When Ag2 Sr8 Zn1 [#8] is calculated with DFT-r2SCAN, the magnetic moment is 0.36 μB/formula unit. We ran DFT-r2SCAN on Gd3HgB [Pm-3m] and found that its magnetic moment is 23.08 μB/formula unit. We ran vdW-DF-cx on K2Sr7Te8 [P-3m1] and found that its magnetic moment is 0.00 μB/formula unit. When Mo14 W1 [#87] is calculated with DFT-r2SCAN, the magnetic moment is 0.00 μB/formula unit. When silver(I) molybdate [#70] is calculated with DFT-PBE, the magnetic moment is 0.00 μB/formula unit. We ran DFT-r2SCAN on Ge1 O6 Sr1 V2 [#9] (remark: another spin order may be lower) and found that its magnetic moment is 4.0 μB/formula unit. When Ga2 Gd1 Ir2 [#139] is calculated with OFR2 (remark: another spin order may be lower), the magnetic moment is 7.12 μB/formula unit. We ran r2SCAN+rVV10 on cobalt arsenide [#62] and found that its magnetic moment is 0.33 μB/formula unit. We ran DFT-r2SCAN on Y2CoNi3Si4 [P-4m2] and found that its magnetic moment is 0.00 μB/formula unit. We ran DFT-PBE on Cr1 P1 V1 [#129] and found that its magnetic moment is 0.00 μB/formula unit. We ran DFT-r2SCAN on Al3 Au4 [#139] and found that its magnetic moment is 0.00 μB/formula unit. When Al6 B1 Fe10 [#162] is calculated with DFT-r2SCAN, the magnetic moment is 23.21 μB/formula unit. When Ag1 Cs1 Si1 Te3 [#67] is calculated with r2SCAN+rVV10, the magnetic moment is 0.00 μB/formula unit. We ran r2SCAN+U on Co3 Na1 O6 [#5] and found that its magnetic moment is 0.00 μB/formula unit. We ran DFT-r2SCAN on Ba4 Pd1 Pt3 [#164] and found that its magnetic moment is 0.00 μB/formula unit. When Fe1 Pt2 V1 [#123] is calculated with DFT-PBEsol (remark: doubtful; other calculations of this phase find no net moment), the magnetic moment is 0.93 μB/formula unit. When Cd2 Na1 Pd1 [#225] is calculated with DFT-r2SCAN, the magnetic moment is 0.00 μB/formula unit. We ran r2SCAN+rVV10 on Ru1 S1 Te1 [#198] and found that its magnetic moment is 0.00 μB/formula unit. When CoAsO4 [I41md] is calculated with DFT-PBEsol, the magnetic moment is 0.00 μB/formula unit. When C4 Ta1 Ti2 W1 [#166] is calculated with DFT-r2SCAN, the magnetic moment is 0.00 μB/formula unit. We ran DFT-HSE06 on Ca3 O12 Pb1 Ti4 [#6] and found that its magnetic moment is 0.00 μB/formula unit. When In1 Ni8 [#139] is calculated with DFT (LDA), the magnetic moment is 2.87 μB/formula unit. We ran r2SCAN+rVV10 on C2 N4 Ti1 [#60] and found that its magnetic moment is 0.00 μB/formula unit. When LiTiCoSi [F-43m] is calculated with DFT-r2SCAN, the magnetic moment is 0.00 μB/formula unit. When Li5In [P6/mmm] is calculated with DFT-r2SCAN, the magnetic moment is 0.00 μB/formula unit. When Co1 O4 Sr2 [#11] is calculated with DFT-r2SCAN, the magnetic moment is 0.00 μB/formula unit. We ran r2SCAN+rVV10 on Br6 Rb1 Ru1 [#166] and found that its magnetic moment is 0.00 μB/formula unit. When Bi1 Li1 Se2 [#92] is calculated with HSEsol, the magnetic moment is 0.00 μB/formula unit. We ran DFT-r2SCAN on Co2 Fe1 Mn4 [#166] and found that its magnetic moment is 7.04 μB/formula unit. We ran HSEsol on F1 Nb1 O4 Zr1 [#9] and found that its magnetic moment is 0.00 μB/formula unit. We ran DFT (LDA) on Co1 Fe5 [#38] and found that its magnetic moment is 0.04 μB/formula unit. We ran DFT-PBEsol on Cu1 Li1 Sn1 [#216] and found that its magnetic moment is 0.00 μB/formula unit.